Within PET-OMat-S (machine-learned potential), NiIr₂HfSi₄ (space group Pm) is found to have a unit cell volume of 118.0 Å³ and a number of formula units Z of 1.
ordered Hf₀.₅Ti₀.₅O₂ (space group P2₁2₁2₁) was studied in PBEsol, where its unit cell volume equals 282.5 Å³ and its number of atoms in the cell equals 24.
Within PBEsol, CaF2-type nickel disilicide is found to have a cell volume (12 atoms) of 156.6 Å³.
GaInSc₃N₅ (space group Cm) was studied in PET-OMat-S (machine-learned potential), where its conventional cell volume equals 230.5 Å³, its number of formula units Z equals 2 and its volume per atom equals 11.52 Å³.